Calculated properties

Mg5Se4S (Immm, No. 71)
functional: r2SCAN
mean Mg on-site force constant: 65 N/m
mean Se on-site force constant: 96 N/m
mean S on-site force constant: 86 N/m

FeTiO3 (P1)
functional: r2SCAN+U
mean Fe on-site force constant: 147 N/m
mean Ti on-site force constant: 367 N/m
mean O on-site force constant: 199 N/m

Hg2KO2I (P6222, No. 180)
functional: r2SCAN+rVV10
mean K on-site force constant: 49 N/m
mean Hg on-site force constant: 222 N/m
mean O on-site force constant: 200 N/m
mean I on-site force constant: 28 N/m

Ca2Mg(PO4)2·2H2O (P-1, No. 2)
functional: r2SCAN
mean Ca on-site force constant: 118 N/m
mean Mg on-site force constant: 180 N/m
mean H on-site force constant: 229 N/m
mean P on-site force constant: 1010 N/m
mean O on-site force constant: 371 N/m

Sm(HCO2)3 (samarium triformate) (R3m, No. 160)
functional: r2SCAN
mean Sm on-site force constant: 208 N/m
mean H on-site force constant: 226 N/m
mean C on-site force constant: 936 N/m
mean O on-site force constant: 425 N/m

ReCl3 (trirhenium nonachloride) (R-3m, No. 166)
functional: r2SCAN+rVV10
mean Re on-site force constant: 483 N/m
mean Cl on-site force constant: 119 N/m

CsMgF3 (caesium magnesium fluoride) (Pm-3m, No. 221)
functional: r2SCAN
mean Cs on-site force constant: 92 N/m
mean Mg on-site force constant: 118 N/m
mean F on-site force constant: 75 N/m

LaBaBS4 (P21/m, No. 11)
functional: r2SCAN
mean Ba on-site force constant: 60 N/m
mean La on-site force constant: 120 N/m
mean B on-site force constant: 206 N/m
mean S on-site force constant: 126 N/m

Mo2WO6 (P42/mnm, No. 136)
functional: r2SCAN+U
mean W on-site force constant: 549 N/m
mean Mo on-site force constant: 344 N/m
mean O on-site force constant: 230 N/m

MnCuP2S6 (C2, No. 5)
functional: r2SCAN+rVV10
mean Cu on-site force constant: 46 N/m
mean Mn on-site force constant: 88 N/m
mean P on-site force constant: 367 N/m
mean S on-site force constant: 149 N/m

TiRhCa2O6 (P21/c, No. 14)
functional: r2SCAN
mean Ca on-site force constant: 110 N/m
mean Rh on-site force constant: 540 N/m
mean Ti on-site force constant: 214 N/m
mean O on-site force constant: 175 N/m

Cu3Er3Sb4 (I-43d, No. 220)
functional: r2SCAN
mean Er on-site force constant: 88 N/m
mean Cu on-site force constant: 102 N/m
mean Sb on-site force constant: 127 N/m

ErCrO4 (I41/a)
functional: r2SCAN+U
mean Er on-site force constant: 200 N/m
mean Cr on-site force constant: 656 N/m
mean O on-site force constant: 234 N/m

PbHfO3 (Pbam)
functional: r2SCAN
mean Pb on-site force constant: 92 N/m
mean Hf on-site force constant: 337 N/m
mean O on-site force constant: 165 N/m

Sn2La5O12 (C2/m, No. 12)
functional: r2SCAN
mean La on-site force constant: 147 N/m
mean Sn on-site force constant: 359 N/m
mean O on-site force constant: 136 N/m

CrNbO4 (chromium orthoniobate) (I41md, No. 109)
functional: r2SCAN+U
mean Cr on-site force constant: 330 N/m
mean Nb on-site force constant: 412 N/m
mean O on-site force constant: 226 N/m